Calculated properties

compound, space group, case, theory, remark, result
Zr3InC2 MAX phase, -, -, DFT-r2SCAN, -, electric field gradient Vzz at In -26.1 ×10²¹ V/m²; EFG asymmetry parameter η at the In site 0.00; In quadrupolar coupling magnitude 487 MHz; max. NQR freq. (In) 81.2 MHz; electric field gradient Vzz at C 0.50 ×10²¹ V/m²; EFG asymmetry parameter η at the C site 0.00
gadolinium nickel telluride (Gd6NiTe2), No. 189, -, r2SCAN+rVV10, -, resistivity–mean free path product along the worst axis 94.1 ×10⁻¹⁶ Ω m²; current spin polarization 52 %
Cu (111) (Fm-3m)/LaMg3 (111) (Fm-3m) interface, -, -, r2SCAN+rVV10, -, work of separation 2.40 J m-2; shortest distance across the interface 2.41 Å; contact potential 1.18 eV
Ca4Bi2O, I4/mmm, -, r2SCAN+rVV10, -, shear modulus 34.7 GPa; Young's modulus 85 GPa
SrLu3AlSiO9, No. 14, "temperature: 300, mass of: Sr, mass: 152.0", "Boltzmann equation in r2SCAN, with Sr's mass set to 152", -, "coherence fraction κC/(κP + κC) at 300 K from r2SCAN BTE calculations with one element's mass modified 25.00 %; four-phonon scattering fraction for heat-carrying modes at 300 K from the Boltzmann transport equation with r2SCAN and an altered atomic mass for one element 14.0 %; Λ50 at 300 K (phonon BTE, r2SCAN, mass of one element changed) 28.3 nm; r2SCAN phonon thermal conductivity in the a direction at 300 K from Boltzmann transport theory with one element's mass artificially altered 1.95 W/(m·K); b-axis lattice thermal conductivity at 300 K (BTE, r2SCAN) with the atomic mass of one element changed 1.95 W/(m·K); c-axis lattice thermal conductivity at 300 K from the Boltzmann transport equation in r2SCAN with the atomic mass of one element altered 1.72 W/(m·K)"
intermetallic TiV3Al2, No. 129, -, DFT-r2SCAN, -, N(EF) 0.52 per eV per atom
intermetallic V8Rh, No. 139, under uniaxial strain of +1.2% in the [001] direction, DFT-r2SCAN, -, lowest ω_opt(Γ) (< 0 if imaginary) 144.2 1/cm
spinel Y2MgSe4, -, Se vacancy, DD-RSH-CAM, further charges may be stable, (2+/+) thermodynamic transition level above the valence band edge 2.32 eV; (2+/+) thermodynamic transition level below the conduction band edge 0.34 eV; (+/0) thermodynamic transition level above the valence band edge 2.50 eV; (+/0) thermodynamic transition level below the conduction band edge 0.16 eV